Calculations on sulfur replacing silicon at the interface between type-A CoSi2(111) and Si(111) (1.95×10¹⁴/cm²) with hybrid DFT (HSE06) (remark: a nearly equal site gives another shift; a lone dopant may differ; an idealized interface; the same calculation in r2SCAN failed its lab check) yield a change in electron barrier height upon doping of 0.27 eV.
With vdW-DF, we obtain for the (1 1 0) face of rock-salt strontium sulphide (film thickness 8.4 Å) a CBM depth below vacuum of 1.6 eV.
With DFT (r2SCAN), we obtain for tetragonal As4 Au1 Ca2 Cu3 in P-4m2 an ωp of 4.29 eV, an rms Fermi velocity ⟨v_F²⟩^(1/2) of 6.28 ×10⁵ m/s, a resistivity–mean free path product (ρλ) of 18.9 ×10⁻¹⁶ Ω m², a ħω_p,min of 2.34 eV, an ωp,max of 4.98 eV and a product of bulk resistivity and mean free path (ρ0λ) along the optimal axis of 14.3 ×10⁻¹⁶ Ω m².
With DFT (r2SCAN), we obtain for rhombohedral Hf3 N8 Ta1 Zr4 in R-3m a Hf-site Vzz of -1.96 ×10²¹ V/m², an EFG asymmetry parameter η at the Hf site of 0.66, an unsigned quadrupole coupling constant (QCC) of Hf of 159 MHz, a highest Hf NQR frequency of 32.6 MHz, a Ta-site Vzz of 0.98 ×10²¹ V/m² and an EFG asymmetry parameter η at the Ta site of 0.00.
With DFT (r2SCAN), we obtain for Sr2Pd3Zn4Al in P-4m2 an unsigned quadrupole coupling constant (QCC) of Al of 3.20 MHz and a highest Al NQR frequency of 0.961 MHz.
Calculations on rhombohedral In1 N2 Sc1 in R-3m with DFT-PBEsol yield a lowest ω_opt(Γ) (< 0 if imaginary) of 103.6 cm⁻¹, an average electronic part of the relative permittivity of 9.895, an average linear thermal expansion coefficient at 300 K of 9.055 ppm/°C, a linear thermal expansion coefficient perpendicular to the c axis at 300 K of 9.050 ppm/°C, a linear thermal expansivity along c at 300 K of 9.064 ppm/°C and a mode-averaged Grüneisen parameter at T = 300 K of 1.899.
Calculations on monoclinic Cu2 Ga5 Sc4 in P2/m with DFT (r2SCAN) yield an absorption cross section per unit volume of a small sphere in water from 400 to 700 nm of 17 μm²/μm³ and an absorption cross section per unit volume of a small sphere in water from 700 to 1350 nm of 6.1 μm²/μm³.
Calculations on the (1 1 0) face of monoclinic Ba1 Sb3 in C2/m (Sb termination above Ba) with r2SCAN+rVV10 yield a WF of 3.6 eV.
Calculations on amorphous Ti30Nb26Ta24Bi20 oxide with r2SCAN+rVV10 (remark: a learned potential made the glass; this method failed its lab check; its conductivities tend to be low) yield a 100 K thermal conductivity by the Allen-Feldman (AF) method of 0.350 W/m-K, a 150 K thermal conductivity by the Allen-Feldman (AF) method of 0.484 W/m-K, a 200 K thermal conductivity by the Allen-Feldman (AF) method of 0.582 W/m-K, a 250 K thermal conductivity by the Allen-Feldman (AF) method of 0.654 W/m-K, a 400 K thermal conductivity by the Allen-Feldman (AF) method of 0.775 W/m-K and a 500 K thermal conductivity by the Allen-Feldman (AF) method of 0.815 W/m-K.
With PBEsol+D3(BJ), we obtain for Cs3F2Cl in P-3m1 (remark: doubtful) a hole eff. mass (directional harmonic avg.) of 4.008 m₀.
Calculations on Ta2NbPt in P42/mmc with DFT (r2SCAN) yield an average Ta Bader charge of 0.70 e, an average Nb Bader charge of 0.75 e and an average Pt Bader charge of -2.14 e.
Calculations on triclinic C10H9FN2O4 in P-1 with r2SCAN+rVV10 yield a calculated band-gap energy of 2.4 eV.
With DFT (r2SCAN), we obtain for tetragonal Ba3 Hf2 O5 S2 in I4/mmm (temp. 300 K) a Λ_median of heat-carrying phonons of 19 nm, a median group speed of heat-conducting phonon modes of 2.3 km/s and a thermal-conductivity-weighted median phonon lifetime of 7.7 ps.
With r2SCAN+rVV10, we obtain for tetragonal Bi4 Cu1 Rh3 Sr2 in P-4m2 a DOS(EF) of 0.61 per eV per atom.
Calculations on a neutral missing P atom (VP) in tetragonal Ni2 P2 Sr1 in I4/mmm (phosphorus chemical potential at its upper limit) with DFT (r2SCAN) yield an energy of formation with atoms fixed at their unrelaxed positions of 2.47 eV and a total moment difference (final − initial) of 0.0 Bohr magnetons.
Calculations on rhombohedral Pd1 Pt2 Se3 Te3 in R3 with r2SCAN+rVV10 yield a lattice parameter a of 6.765 angstrom, a c of 15.25 angstrom, a crystallographic density Dx of 9.199 g/cc and a mean NN distance of 2.604 angstrom.
Calculations on HfMn4 in I4/m with DFT (r2SCAN) yield an average volume per atom of 16 Å3/atom.
With DFT (r2SCAN), we obtain for hexagonal Cu15 Ni1 in P-6m2 an absorption cross section per unit volume of a small sphere in water from 400 to 700 nm of 21 μm²/μm³ and an absorption cross section per unit volume of a small sphere in water from 700 to 1350 nm of 3.4 μm²/μm³.
Calculations on Si13C in I-4m2 with DFT (r2SCAN) (remark: doubtful: the gap is so narrow that the bands may be crossed or inverted) yield a calculated lowest direct bandgap of 0.057 eV.
Calculations on HgAsP in Pna21 with DFT (r2SCAN) yield a ΔHf of 0.0 eV atom⁻¹.
Calculations on a Pd (111) coating on MgF2 (100) (rutile structure) with r2SCAN+rVV10 yield a separation between the metal and substrate slabs of 2.39 angstrom.
With DFT (r2SCAN), we obtain for RbMo6Se7 in R-3 a crystallographic density Dx of 5.99 g/cc, an E_hull (compound itself excluded from the hull) of 9 meV atom⁻¹, a cohesion energy of 4.47 eV atom⁻¹ and a total density of states (TDOS) at EF of 0.35 per eV per atom.
Calculations on orthorhombic Pd2 Sc3 Y1 in Pmc2_1 with DFT (r2SCAN) yield a reflectivity (450 nm) of 42 %, a reflectivity (550 nm) of 47 %, a reflectivity (633 nm) of 54 % and a reflectivity (650 nm) of 55 %.
With r2SCAN+rVV10 with HSE06 band edges, we obtain for the MoP (10-10)/AlAs (110) interface (remark: this method failed a lab check: a barrier's change between two metals on one substrate) an electron Schottky barrier of 0.743 eV and a hole Schottky barrier of 1.24 eV.